compound; space group; theory; K0 [GPa]
Li₄Sn₃; #71; r2SCAN; 37